| Crystal | Space group | System | Theory | Result |
|---|---|---|---|---|
| Br3 Mg1 P1 Zn2 | No. 6 | constrained to the CdZn2PBr3 lattice | evGW@r²SCAN | computed direct band gap 4.017 eV |
| B2 Mg3 O8 Pt1 | No. 12 | 300 K | r²SCAN | force from third-order IFCs as % of that from second-order IFCs at classical thermal displacements 12; percent of heat-carrying phonon scattering due to four-phonon processes 5; percentage contribution of tunneling to thermal conductivity 1 |